Compound & Symmetry & Functional & Remark & Result \\
\hline
Ta2ReSeS5 & Cm & r2SCAN & - & volume of the unit cell 361.3 Å³; number of formula units Z 2 \\
NaMgAs & P4/nmm & SevenNet-0+D3(BJ) (machine-learned potential) & - & volume of the conventional unit cell (6 atoms) 131.2 Å³ \\
Lu2SnN & R-3m & LDA & - & unit cell volume (hexagonal axes) 216.8 Å³; number of formula units Z 3 \\
Hg2Tl6SeS2 & C2/m & r2SCAN+rVV10 & - & cell volume (22 atoms) 676.9 Å³ \\
Li2TeO4 & C2/c & r2SCAN & - & cell volume V 301.6 Å³; number of formula units Z 4 \\
SnTe & Pm-3m & r2SCAN+rVV10 & - & unit cell volume 57.30 Å³; number of atoms in the cell 2 \\
Na3LiWO5 & P-1 & PET-OMAD-S (machine-learned potential) & - & volume of the conventional unit cell (20 atoms) 231.1 Å³; volume per atom 11.56 Å³ \\
Zr4Ta4TeSe3 & I4mm & rVV10 & - & volume of the unit cell 522.9 Å³; number of formula units Z 2 \\
KAl2F7 & P4/mmm & r2SCAN & - & volume of the conventional unit cell (20 atoms) 258.0 Å³; volume per atom 12.90 Å³ \\
Nb3VAu4 & I4/mmm & HSE06 & - & unit cell volume 273.4 Å³; number of formula units Z 2 \\
UPO4Cl & Cmcm & SevenNet-l3i5 (machine-learned potential) & - & unit cell volume 440.7 Å³; number of atoms in the cell 28 \\
InHfF7 & Amm2 & r2SCAN & - & cell volume V 290.2 Å³; number of atoms in the cell 18 \\
ZrW2S8 & P-3m1 & vdW-DF2 & - & conventional cell volume (Z = 1) 312.0 Å³; volume per atom 28.36 Å³ \\
In2SbAs & P-4m2 & PET-MAD-S 1.6 (machine-learned potential) & - & conventional cell volume 126.2 Å³; number of formula units Z 1 \\
c-Na3PSe4 & - & HSE06 & - & unit cell volume (Z = 2) 394.4 Å³; volume per atom 24.65 Å³ \\
L12 PtCu3 & - & EAM (force field) & - & cell volume (Z = 1) 47.19 Å³ \\
In2AlP3 & Imm2 & PBE & - & unit cell volume 292.6 Å³; number of formula units Z 2 \\
CeAuSb2 & P4/nmm & PBEsol & - & cell volume 190.5 Å³; number of formula units Z 2 \\
Ni4CoAu2In3 & Pm & HSE06 & - & unit-cell volume 163.6 Å³; number of atoms in the cell 10 \\
Pd2Si & P-62m & PET-OMAD-S (machine-learned potential) & - & unit cell volume (Z = 3) 124.9 Å³; volume per atom 13.87 Å³ \\
RbTl2MnI6 & P1 & r2SCAN+U+rVV10 & - & volume of the unit cell (10 atoms) 414.8 Å³ \\
Na2AsH & Cmcm & r2SCAN & - & volume of the unit cell (16 atoms) 347.7 Å³ \\
SrCaLa2Cu & P4/mmm & HSE06 & - & conventional cell volume (Z = 1) 199.0 Å³ \\
Cs2TlMn2Cl7 & I4/mmm & r2SCAN+U+rVV10 & - & volume of the unit cell 680.4 Å³; number of atoms in the cell 24 \\
Hf4GaSi & I422 & BEEF-vdW & - & unit-cell volume 231.2 Å³; number of formula units Z 2; volume per atom 19.27 Å³ \\
Au3In & Pmmn & PBEsol & - & volume of the conventional unit cell 143.2 Å³; number of atoms in the cell 8 \\
HfZr5Ga3O3 & Cm & MACE-MPA-0 (machine-learned potential) & doubtful: it relaxed to a cell whose proportions differ from the given one's by over 8% & cell volume (Z = 2) 391.6 Å³ \\
Hf6VSb2 & P-62m & OFR2 & - & cell volume V (Z = 1) 185.8 Å³ \\
La2ZnGa3Al4 & P-4m2 & PBEsol & - & unit cell volume 197.9 Å³; number of atoms in the cell 10 \\
Li2YbPb & Fm-3m & r2SCAN+rVV10 & - & cell volume (Z = 4) 328.6 Å³ \\
Y6AgAu3In2 & I4mm & HSEsol & - & unit-cell volume 569.7 Å³; number of atoms in the cell 24 \\
t-BaSnF4 & - & r2SCAN+rVV10 & - & unit cell volume 200.8 Å³; number of formula units Z 2 \\